[r2SCAN+SOC] BiSc(BO3)2 (R-3), electrons: 900 K Seebeck coefficient when doped to 1e+18 carriers per cubic centimeter = -788 μV K⁻¹, 900 K Seebeck coefficient when doped to 1e+19 carriers per cubic centimeter = -590 μV K⁻¹, 900 K Seebeck coefficient when doped to 1e+20 carriers per cubic centimeter = -392 μV K⁻¹, 900 K Seebeck coefficient when doped to 1e+21 carriers per cubic centimeter = -197 μV K⁻¹
[r2SCAN+SOC] AlIn₄P₃Sb₂ (Imm2, No. 44) (remark: doubtful: it includes the strain energy of another functional's geometry): E_form = -0.3 eV/atom
[r2SCAN+rVV10] Bi₃KCs (Fmmm, No. 69): density of states N(E) averaged over approximately E_F ± 0.2 eV = 0.220 states/eV per atom
[r2SCAN+rVV10] Ni₃Cs₂S₄ (P6₃/mmc, No. 194), self-trapped electron (remark: no self-trapped carrier was found): stabilisation energy of the self-trapped state = 0.00 eV
[r2SCAN+rVV10] perovskite ZrBaS₃: m_e*[010] = 0.26 mₑ, a-axis electron effective mass = 0.53 mₑ, m_e*[001] = 0.58 mₑ
[DFT-r2SCAN] ZnHg₂Mg₂S₅ (R3m, No. 160), -2.25% biaxial strain parallel to (112̄0), zero out-of-plane strain: lowest zone-center optical phonon frequency (negative if imaginary) = 11.22 1/cm
[DFT-r2SCAN] Hf3Ir2Zn (P4/mmm): principal EFG component V_zz at the Zn site = 2.49 ×10²¹ V/m², quadrupole asymmetry parameter for zinc = 0.00, abs(C_Q) for Zn = 7.33 MHz, frequency of the uppermost Zn NQR line = 2.20 MHz
[r2SCAN+SOC] Hf₂NaK₃O₆ (C2/m, No. 12): valence-band spin splitting = 0.00 meV, spin-splitting parameter α of the valence band = 0.00 eV Å, spin splitting Δ_CB = 0.00 meV, spin-splitting parameter α of the conduction band = 0.00 eV Å
[DFT-r2SCAN] Pd₅S₈ (F4̄3m, No. 216): shear modulus of elasticity = 25 GPa, Young's modulus E = 67 GPa
[SevenNet-l3i5 (machine-learned potential)] Ca3Mg2Cu2As4 (P-3m1) (remark: without LO-TO splitting): highest phonon wavenumber at q = 0 (without LO–TO splitting) = 259 1/cm
[vdW-DF-cx] TaLiN₂ (I4̄2d, No. 122): lowest zone-center optical phonon frequency (negative if imaginary) = 174.0 1/cm
[DFT-r2SCAN] AlAs, interstitial P (Pᵢ) diffusion, singly positive: migration barrier for 3D percolation = 0.68 eV
[DFT-r2SCAN] Zr₂Sc (Cmcm, No. 63): unscreened Drude plasma energy = 3.06 eV, lowest bare plasma energy over all polarisations = 2.60 eV, energy of the lowest-lying plasmon = 6.92 eV, localized surface plasmon resonance quality factor −ε_1/ε_2 at 633 nm = 0.02, opaque-surface solar absorptance α_sol = 40 %, visible light transmittance of a 10 nm film = 18 %
[r2SCAN+rVV10] Cu(111)/NbB(010) interface: separation work = 3.71 J m-2, work of adhesion W_ad (at most 2γ_metal) = 3.71 J m-2, θ_c = 0 deg, film–substrate separation = 2.24 angstrom
[DFT-r2SCAN] YZn11Ge (C2/m): C44 = 62.7 GPa, C55 = 45.7 GPa, C66 = 36.5 GPa, C15 = -3.0 GPa, C25 = 5.4 GPa, C35 = -7.0 GPa
[DFT-r2SCAN] Al₄Zn₂Ba (Cmmm, No. 65): spectral width of the indefinite-permittivity range = 0.00 eV, mean imaginary dielectric constant ε₂ due to interband transitions at wavelengths of 800 to 2500 nm = 43
[r2SCAN+rVV10] Cd(0001)/Pt₂Si(112) interface: separation work = 1.76 J m-2, work of adhesion W_ad (at most 2γ_metal) = 0.92 J m-2, θ_c = 0 deg, film–substrate separation = 2.44 angstrom
[DFT-r2SCAN] RhCoTi₂ (P4/mmm, No. 123): maximum local spin magnetic moment μ_spin within a sphere = 1.55 μ_B
[DFT-r2SCAN] Ga₄CuMg₂ (214) surface (P4/mmm, No. 123): surface energy σ = 0.7 J m-2
[DFT-r2SCAN] GaSO₄F (C2/c, No. 15): high-frequency relative permittivity = 2.66, ionic dielectric constant = 4.20, n = 1.63, optical birefringence = 0.055, reflectance in the transparent region below the gap = 0.057, electronic dipole polarizability = 6.66 Å³ per formula unit
[EAM (force field)] Mo₅Ti₃ (P4/mmm, No. 123) (remark: without LO-TO splitting): highest phonon wavenumber at q = 0 (without LO–TO splitting) = 268 1/cm
[DFT-r2SCAN] ZnFe₆Ge₆ (P6/mmm, No. 191): R(450 nm) = 52 %, R(550 nm) = 55 %, R(633 nm) = 55 %, R(650 nm) = 56 %
[r2SCAN with HSE06 band edges] BeAu/GaN(0001̄) interface (remark: this method failed its lab check): n-type Schottky barrier = 1.36 eV, p-type Schottky barrier = 1.79 eV
[DFT-r2SCAN] Al2Ti7O15 (C2/m), (201) surface: surface energy σ = 1.2 J m-2
[r2SCAN+rVV10] PuTl₂Li₂Se₄ (C2/m, No. 12): energy above the ground-state hull = 28 meV per atom, E_coh per atom = 3.65 eV/atom, crystallographic density D_x = 7.14 g cm⁻³, formation enthalpy with spin-orbit coupling = -1.128 eV/atom
[DFT-r2SCAN] Pt₉Na₃B₅ (Cmcm, No. 63): C_abs/V of a small sphere in water (400–700 nm) = 18 μm²/μm³, C_abs/V of a small sphere in water (700–1350 nm) = 4.9 μm²/μm³
[DFT-PBEsol] GaAlIn₂Ni₁₂ (I4/mmm, No. 139), -1.6% equibiaxial strain in (001): strain perpendicular to the (001) plane = 2.147 %
[DFT-r2SCAN] Co₂CaGeC (Cmcm, No. 63): principal EFG component V_zz at the C site = -3.31 ×10²¹ V/m², quadrupole asymmetry parameter for carbon = 0.32
[DFT-r2SCAN] Sc2PdGa9 (P4/mmm): plasma frequency ω_p = 5.03 eV, rms band velocity at the Fermi level = 7.54 ×10⁵ m/s, ρλ = 15.9 ×10⁻¹⁶ Ω m², minimum plasma frequency = 4.33 eV, ħω_p (max) = 5.35 eV, ρλ along the most favorable axis = 14.0 ×10⁻¹⁶ Ω m²
[r2SCAN+rVV10 and r2SCAN] SiAsSe (Pnna): frequency of the most intense IR-active phonon = 363 1/cm, intensity of the strongest infrared line = 186 km/mol, sum of IR intensities = 565 km/mol, highest polar longitudinal optical phonon frequency = 495 1/cm
[DFT-r2SCAN] Zr₃O₂ (R3̄c, No. 167): compression modulus = 189 GPa
[MACE-MPA-0 (machine-learned potential)] Fe₂Lu₂O₃Se₂ (I4/mmm, No. 139): G_Hill = 47.41 GPa, E_Hill = 117.3 GPa, C11 = 190.8 GPa, C12 = 59.60 GPa, C13 = 39.62 GPa, C33 = 79.45 GPa